Simulation summary

| crystal | symmetry | system | method | computed band gap [eV] |
|---|---|---|---|---|
| orthorhombic ordered K2Mg0.5Zn0.5O2 | I222 | - | hybrid DFT (HSE06) | 4.0 |
| hexagonal Li6SiAs | P-6m2 | - | r2SCAN+rVV10 | 0.0 |
| trigonal Sr2CaF6 | P3112 | - | DD-r2SCANH with spin-orbit coupling | 12.4 |
| rhombohedral Hg6TaTe4F9 | R3 | - | hybrid DFT (HSE06) | 3.6 |
| KBH4 | P-4m2 | - | DFT (r2SCAN) | 5.7 |
| hexagonal CsCaBi | P-62m | - | HSEsol | 0.0 |
| tetragonal CdGaAlTe4 | I-4 | - | hybrid DFT (HSE06) | 2.3 |
| cubic ordered Sn0.5Ge0.5 | F-43m | +3% biaxial strain in the (001) plane, other dimensions held | WC | 0.0 |